Computed values

According to DFT-r2SCAN, 99Ru Mössbauer spectroscopy of RuPdCa2O6 in C2/m has an isomer shift against Ru metal (Ru) of -0.08 mm/s, a quadrupole coupling (Ru) of -0.21 mm/s, a field gradient Vzz (Ru) of -2.67 ×10²¹ V/m² and a field gradient's asymmetry (Ru) of 0.94.
According to DFT-r2SCAN, the 99Ru Mössbauer spectrum of YRuF6 in C2/m has an isomer shift against Ru metal (Ru) of -0.78 mm/s, a quadrupole coupling (Ru) of -1.93 mm/s, a field gradient Vzz (Ru) of -25.0 ×10²¹ V/m² and a field gradient's asymmetry (Ru) of 0.01.